Simulation summary

| crystal | space group | functional | depth of the other spin channel's band edge below the valence band maximum [eV] | energy separation between the spin-up and spin-down conduction band minima [eV] |
|---|---|---|---|---|
| Sr2CoO4 | Cmce, No. 64 | r2SCAN+U | 0.12 | 0.22 |
| Rb2F3 | Cmc2_1, No. 36 | r²SCAN | 0.23 | 5.51 |
| BiFeCr2O8 | C2/m, No. 12 | r2SCAN+U | 0.31 | 0.72 |
| Ca3Ni2Si4O14 | C2/c, No. 15 | r2SCAN+U | 0.01 | 1.58 |
| Tl2VHCl6 | P2_1/c, No. 14 | r2SCAN+U+rVV10 | 0.47 | 1.21 |
| BaMnCl6 | C2/c | r2SCAN+U+rVV10 | 0.01 | 1.93 |
| Li2SrNpCl8 | P2/m, No. 10 | r2SCAN+U | 0.17 | 0.72 |
| K4ScPu3S8 | R-3m, No. 166 | r2SCAN+rVV10 | 1.80 | 0.48 |
| KDyVCl6 | P-31c, No. 163 | r2SCAN+U+rVV10 | 2.42 | 0.04 |
| Ag4PdF7 | P1, No. 1 | r²SCAN | 0.03 | 0.99 |
| KP2TeO8 | P-3 | r²SCAN | 1.43 | 4.08 |
| C14H18Fe | P-1, No. 2 | r2SCAN+rVV10 | 0.08 | 0.11 |
| CsPuSnCl6 | P312, No. 149 | r2SCAN+U | 0.53 | 1.64 |
| Zn2V3O8 | P6_3mc, No. 186 | r2SCAN+U | 1.21 | 0.60 |
| Tl2Ag2NpS4 | C2/m, No. 12 | r²SCAN | 0.26 | 0.68 |
| Na2CuFeF7 | C2/c | r2SCAN+U | 0.47 | 0.21 |
| Cs2KWF6 | R-3m, No. 166 | r2SCAN+U | 4.15 | 0.26 |
| C26H18Br2Cl2CuN4O6S2 | P-1, No. 2 | r2SCAN+rVV10 | 0.03 | 0.64 |
| C12H25Cl3CuN4 | R3, No. 146 | r2SCAN+rVV10 | 0.15 | 3.20 |
| CsTlNiBr6 | P312, No. 149 | r2SCAN+U+rVV10 | 0.14 | 0.04 |
| trirutile-type lithium hexafluoromolybdate(IV) | P4_2/mnm, No. 136 | r2SCAN+U | 2.72 | 1.16 |
| C20H40CuN6O8 | P-1 | r2SCAN+rVV10 | 0.23 | 0.80 |
| Cs2Br3Cl6 | C2/c | r2SCAN+rVV10 | 0.05 | 2.35 |
| Cs2HgNbCl6 | C2/m, No. 12 | r2SCAN+rVV10 | 1.37 | 0.42 |
| RbCuIrCl6 | C2, No. 5 | r2SCAN+rVV10 | 0.11 | 2.05 |
| Li4CuMn3(PO4)4 | Pm, No. 6 | r2SCAN+U | 0.49 | 3.44 |
| V2Se3 | P1, No. 1 | r²SCAN | 0.35 | 0.53 |
| Sr2CaNpO6 | P2_1/c, No. 14 | r2SCAN+U | 0.03 | 0.12 |
| C18H14Cl4CuN4O10 | P-1, No. 2 | r2SCAN+rVV10 | 0.03 | 0.05 |
| ZnMnIn2O6 | R3 | r2SCAN+U | 0.05 | 0.79 |
| Na2Ca3PaS6 | C2/m | r²SCAN | 2.17 | 0.15 |
| NiNF | P-3m1, No. 164 | r2SCAN+rVV10 | 0.10 | 1.85 |